Calculated properties

Y2Hg9Ge4F24 (P-3); r2SCAN+D4; formation enthalpy: -2.4 eV/atom
YHfAs2 (R-3m); DFT-r2SCAN; formation enthalpy: -1.5 eV/atom
CaPtGa (P63/mmc); DFT-r2SCAN; formation enthalpy: -0.9 eV/atom
ordered RbCd0.5Zn0.5Sb (P-6m2); DFT-PBEsol; formation enthalpy: -0.3 eV/atom
filled skutterudite PrFe4P12; OFR2; formation enthalpy: -0.6 eV/atom
TiNb2C2 (Immm); DFT-r2SCAN; formation enthalpy: -0.7 eV/atom
Sc6Co5Cu (Immm); DFT-r2SCAN; formation enthalpy: -0.3 eV/atom
Ru2Si (Fd-3m); DFT-r2SCAN; formation enthalpy: -0.4 eV/atom
K2V3O8 (P4bm); r2SCAN+U; formation enthalpy: -2.5 eV/atom
TbCoGe (Pnma); DFT-r2SCAN; formation enthalpy: -0.6 eV/atom
La3NiAl4 (Pmmn); DFT-r2SCAN; formation enthalpy: -0.5 eV/atom
CoNi8 (I4/mmm); DFT-r2SCAN; formation enthalpy: 0.0 eV/atom